DFT results

formula, space group, case, measured, theory, calculated band gap [eV]
Mg3SSe2, Immm, -, -, LDA, 1.90
trigonal Al2InP3, P3m1, -, -, revM06, 3.27
cubic CuV3, Pm-3m, -, -, PBEsol, 0.00
Cs3Ag2Cl3Br2, I4/mmm, -, -, HSE06, 3.02
orthorhombic CuMg4Se5, Immm, -, -, PBEsol, 0.00
tetragonal Sn2GaCd, P4/mmm, at the lattice parameters of InGaSn2, -, HSE06, 0.00
β-CuRbC2, -, -, -, N12-SX, 2.91
hexagonal silicon(IV) oxide, P6_222, "ε_[0001] = -2.4%, uniaxial", "unstrained SiO2 (amorphous, fused silica): band gap = 9.0 eV (298 K)", HSE06, 7.52
Sc5ZrP6, C2/m, -, -, r²SCAN, 0.00
Na2Ti2As2O, I4/mmm, -, -, HSEsol, 0.41
cubic strontium dinitrate, Pa-3, -, -, r2SCAN+rVV10, 4.39
La3Cu4Sn2Ge2, Immm, -, -, r²SCAN, 0.00